DFT results

compound; space group; functional; result
KAsBrF3; P-1; r2SCAN; "effective mass of holes at 13° to the b-axis 2.8 m0; hole effective mass mh* at 4° from [100] 9.9 m0"
Ba2SiS4; Pnma; r²SCAN+rVV10; "mh* (∥ c) 1.2 m0; effective hole mass parallel to b 1.3 m0; hole mass along the a-axis 1.8 m0"
Na(NH3)2Br; C2/c; r²SCAN+rVV10; "hole eff. mass (10° from [10−1]) 2.2 m0; hole eff. mass (23° from [101]) 8.2 m0; effective hole mass parallel to b 9.7 m0"
GdNbO4; I41/a; r2SCAN; "mh (∥ ab) 2.4 m0; mh* (∥ c) 6.4 m0"
beta-Zr2O(PO4)2; -; r2SCAN; "effective hole mass parallel to b 2.8 m0; hole mass along the a-axis 2.8 m0; mh* (∥ c) 16 m0"
InSnF3; Cm; r²SCAN+rVV10; "mh* (∥ c) 0.49 m0; hole effective mass perpendicular to the bc plane 0.60 m0; effective hole mass parallel to b 2.6 m0"
MnPtI6; P-31m; r²SCAN+U+rVV10; "mh (∥ ab) 1.7 m0; mh* (∥ c) 3.4 m0"
Y3ONTe2; Pnma; r2SCAN; "effective hole mass parallel to b 0.16 m0; hole mass along the a-axis 5.4 m0; mh* (∥ c) 6.7 m0"